PBE run on HfZrRe2Si2 [Amm2, no. 38] finished: cell volume = 576.7 Å³, number of formula units Z = 6
BLYP run on CrSb2 [Pnnm, no. 58] finished: volume of the unit cell (6 atoms) = 149.6 Å³
PET-OMAD-S (machine-learned potential) run on CdZn2SeTe2 [P3m1, no. 156] finished: conventional cell volume (6 atoms) = 168.6 Å³
r2SCAN run on Mg2Zn2S3Te [R3m, no. 160] finished: unit-cell volume (hexagonal axes) = 561.8 Å³, number of formula units Z = 3
r2SCAN run on CsNa2Pb2F7 [I4/mmm, no. 139] finished: volume of the unit cell (24 atoms) = 465.4 Å³
rev-vdW-DF2 run on Zr8Mo15O60(SO4) [Cm] finished: volume of the conventional unit cell = 2865 Å³, number of atoms in the cell = 176
r2SCAN+SOC run on Hf5Zn4Al [P4/mmm] finished: volume of the conventional unit cell (10 atoms) = 177.9 Å³, volume per atom = 17.79 Å³
r2SCAN run on RbAuCdS2 [Pcca, no. 54] finished: conventional cell volume = 554.3 Å³, number of atoms in the cell = 20, volume per atom = 27.72 Å³
r2SCAN+rVV10 run on KOs2O5(OH) [Cc, no. 9] finished: volume of the conventional unit cell = 537.2 Å³, number of formula units Z = 4
PBE run on VSi4C5 [R3m, no. 160] finished: conventional cell volume (hexagonal axes, 30 atoms) = 321.9 Å³
LDA run on AgMgZn4 [P-6, no. 174] finished: conventional cell volume (Z = 1) = 90.26 Å³
rVV10 run on Sn2Ge2Te3S3 [P21] finished: unit cell volume = 604.8 Å³, number of atoms in the cell = 20, volume per atom = 30.24 Å³
r2SCAN run on Cu3RuF8 [C2, no. 5] finished: volume of the conventional unit cell = 317.8 Å³, number of atoms in the cell = 24
PBE run on Bi4Sb4Te3Se3 [Cm, no. 8] finished: unit cell volume = 913.7 Å³, number of formula units Z = 2
PBEsol run on LiKPb2Cl6 [R3, no. 146] finished: volume of the unit cell (hexagonal axes, 30 atoms) = 859.6 Å³
PET-OMAD-S (machine-learned potential) run on In [Im-3m] finished: cell volume V (2 atoms) = 51.66 Å³